AlBaSiF (P4/nmm) | DFT (r2SCAN) | ΔHf -1.81 eV per atom
Bi₄SnIn₅ (P4/mmm) | r2SCAN+rVV10 | ΔHf 0.09 eV per atom
Na3AgU2Te6 (C2/m) | r2SCAN+rVV10 | ΔHf -0.95 eV per atom
Pd2Al (Pnma) | rVV10 | ΔHf -0.78 eV per atom
Y₄SeS₃Cl₄ (Fmm2) | DFT (LDA) (remark: doubtful: it includes the strain energy of another functional's geometry) | ΔHf -2.32 eV per atom
MoS2 (P42/nmc) | rev-vdW-DF2 | ΔHf -0.28 eV per atom [measured: MoS2 (hexagonal, P63/mmc): formation enthalpy = -275.7 kJ/mol (298 K)]
PaBr₁₁ (P1̄) | r2SCAN+rVV10 | ΔHf -0.77 eV per atom
Al₂InCa₈ (Immm) | DFT (r2SCAN) | ΔHf -0.21 eV per atom
K₂Cs₂TeO₅ (P4₂/mnm) | DFT (r2SCAN) | ΔHf -1.61 eV per atom
GaMo₂C (P6̄m2) | DFT (r2SCAN) | ΔHf -0.06 eV per atom
HfGeSi₂O₈ (I4̄m2) | SevenNet-l3i5+D3(BJ) (machine-learned potential) | ΔHf -2.56 eV per atom
Mg₂YP₂ (P3̄m1) | DFT (r2SCAN) | ΔHf -1.08 eV per atom
NiFeAs (Pm) | DFT (r2SCAN) | ΔHf -0.13 eV per atom
NbMoCN (P4/mmm) | PET-OMat-S (machine-learned potential) | ΔHf -0.34 eV per atom
SnRhHf (P6̄2c) | DFT (r2SCAN) | ΔHf -0.77 eV per atom
Al₅Mn₂Cr (I4/mmm) | hybrid DFT (HSE06) (remark: doubtful) | ΔHf -0.13 eV per atom